Computed values

Q: What does r2SCAN give for Pd$_{2}$PtAs (Cmcm, No. 63)?
A: The elastic constant C$_{11}$ is 217 GPa, the elastic constant C$_{12}$ is 200 GPa, the elastic constant C$_{13}$ is 129 GPa, the elastic constant C$_{22}$ is 232 GPa, the elastic constant C$_{23}$ is 154 GPa and the elastic constant C$_{33}$ is 205 GPa.

Q: What does r2SCAN give for LiSr$_{3}$As$_{2}$H (Pnma, No. 62) (at 300 K)?
A: The cubic anharmonic force as a percentage of the harmonic force at classical thermal displacements is 18, the percent 4-phonon contribution to τ⁻¹ of heat-carrying phonons is 11 and the percentage of κ$_{lat}$ carried by phonon coherences is 7.

Q: What does HISS give for RaBaSe$_{2}$ (R$\bar{3}$m, No. 166) (remark: without LO-TO splitting)?
A: The maximum zone-center phonon frequency (no LO-TO splitting) is 137 1/cm.

Task: estimate the HSE06 result for HfTiOS (P6$_{3}$mc, No. 186).
Answer: N(E) within ~0.2 eV of E$_{F}$ 0.314 states/eV per atom

Task: estimate the r2SCAN result for Sc$_{4}$InSbN$_{2}$ (P$\bar{6}$m2, No. 187).
Answer: reflectance at 450 nm 41 %, reflectance at 550 nm 55 %, reflectance at 633 nm 63 % and reflectance at 650 nm 63 %

Task: estimate the r2SCAN+U shifted to the HSE06 gap result for RbCuCrF$_{6}$ (C2, No. 5).
Answer: refractive index n for 589 nm light polarised nearly normal to the b–c plane 1.46, refractive index along the b axis at 589 nm 1.48 and index of refraction at 589 nm for light polarized 8° from the c-axis 1.52

Q: What does HSE06 give for Ca$_{2}$GaBr (P2$_{1}$/m, No. 11)?
A: The computed energy gap is 0.17 eV.

Task: estimate the r2SCAN+rVV10 shifted to the HSE06 gap result for Cs$_{3}$AlTe$_{3}$ (P2$_{1}$/c, No. 14).
Answer: refractive index along the b axis at 589 nm 2.22, refractive index n for 589 nm light polarised nearly normal to the b–c plane 2.24 and index of refraction at 589 nm for light polarized 3° from the c-axis 2.28

Q: What does r2SCAN give for Zn$_{4}$OF$_{6}$ (P6$_{3}$mc, No. 186)?
A: The electron band mass is 0.38 m_e.

Q: What does r2SCAN give for a (0001)-oriented surface of Sc$_{6}$FeAs$_{2}$ (P$\bar{6}$2m, No. 189) (Sc$_{3}$As$_{2}$ termination above Sc$_{3}$Fe)?
A: The workfunction is 3.16 eV.

Q: What does r2SCAN give for YPdP (P6$_{3}$/mmc, No. 194)?
A: The zz component of the Y electric-field-gradient tensor in its principal axis system is -0.24 ×10²¹ V/m², the η of the EFG at Y is 0.00, the zz component of the P electric-field-gradient tensor in its principal axis system is -2.40 ×10²¹ V/m² and the η of the EFG at P is 0.00.

Q: What does r2SCAN give for Ni$_{2}$Be$_{2}$Si (P$\bar{4}$c2, No. 116)?
A: The computed energy gap is 0.00 eV.

Task: estimate the HSE06 result for RaPb$_{5}$S$_{6}$ (C2/m, No. 12).
Answer: computed energy gap 1.62 eV

Task: estimate the r2SCAN result for a random mixed crystal of Co$_{0.254}$Rh$_{0.746}$ (Fm$\bar{3}$m, No. 225).
Answer: ΔE$_{mix}$ 41.1 meV/atom, Ω (regular solution model) 0.217 eV per shared site, net spin moment m$_{s}$ 0.81 μB/atom, ρ$_{calc}$ 11.54 g/cm3 and excess volume relative to Vegard's law 2.0 %

Task: estimate the DD-RSH-CAM result for a P monovacancy in Cd$_{2}$GeP$_{4}$ (Pnma, No. 62) (site 4c at 0.1 0.25 0.96).
Answer: (1+/0) CTL above the VBM 0.65 eV, (1+/0) CTL below the CBM 0.61 eV, (0/1−) CTL above the VBM 0.69 eV, (0/1−) CTL below the CBM 0.57 eV, (1−/2−) CTL above the VBM 1.07 eV and (1−/2−) CTL below the CBM 0.19 eV

Task: estimate the r2SCAN+rVV10 result for melt-quenched amorphous SiCaAlO$_{x}$N$_{y}$ (Si:Ca:Al = 65:24:11, O:N = 63:37) (remark: a learned potential made the glass).
Answer: isochoric specific heat capacity from harmonic phonons at 100 K 0.240 J/g·K, isochoric specific heat capacity from harmonic phonons at 150 K 0.394 J/g·K, isochoric specific heat capacity from harmonic phonons at 200 K 0.523 J/g·K, isochoric specific heat capacity from harmonic phonons at 250 K 0.630 J/g·K, isochoric specific heat capacity from harmonic phonons at 300 K 0.718 J/g·K and isochoric specific heat capacity from harmonic phonons at 400 K 0.847 J/g·K